With r²SCAN, we obtain for indium nitride an average linear thermal expansion coefficient at 200 K of 2.5 ppm/°C, an average linear thermal expansion coefficient at 300 K of 3.9 ppm/°C, an average linear thermal expansion coefficient at 400 K of 4.6 ppm/°C, an average linear thermal expansion coefficient at 500 K of 5.0 ppm/°C, an average linear thermal expansion coefficient at 700 K of 5.4 ppm/°C and an average linear thermal expansion coefficient at 1000 K of 5.6 ppm/°C. Measurements on it find a linear thermal expansion coefficient of 3.8 10⁻⁶/K (wurtzite, 298 K).